Simulation summary

At the SevenNet-0 (machine-learned potential) level, LaAuPd2 (R3m) shows a volume of the unit cell (hexagonal axes) of 261.1 Å³, a number of atoms in the cell of 12 and a volume per atom of 21.76 Å³.
According to r²SCAN, monoclinic BaMoTeO₅F₂ (P2₁/c) has a cell volume V of 612.0 Å³ and a number of formula units Z of 4.
At the r2SCAN+U+rVV10 level, monoclinic CrMoO₆ (P2₁/m) shows a unit cell volume of 191.2 Å³, a number of formula units Z of 2 and a volume per atom of 11.95 Å³.
At the r²SCAN level, orthorhombic Ni₃Cu₃In₂ (Pmmm) shows a volume of the conventional unit cell of 105.0 Å³, a number of atoms in the cell of 8 and a volume per atom of 13.12 Å³.